Calculated properties

Compound & Space group & Method & Density of states at the Fermi energy [per eV per atom] \\
\hline
Zr9Mo4Pd & P63/mmc & r2SCAN & 1.01 \\
La12AgAl3 & P4/mmm & r2SCAN & 1.27 \\
Ni6Sn2Si & P-62m & r2SCAN & 0.26 \\
LaAuIn4 & Cmcm & r2SCAN & 0.38 \\
ZrNbIr6 & P4/mmm & r2SCAN & 0.45 \\
Ba2Sr9Ca & P4/mmm & r2SCAN & 0.84 \\
HfZrCoNi & F-43m & r2SCAN & 0.77 \\
La2Mg4CuAg & Amm2 & r2SCAN & 0.56 \\
Zr4PTe4 & C2/m & r²SCAN+rVV10 & 0.30 \\
TbB2C2 & P4/mbm & r2SCAN & 0.18 \\
Pd5Si & Cmcm & r2SCAN & 0.58 \\
YPd7As2 & I4/mmm & r2SCAN & 0.46 \\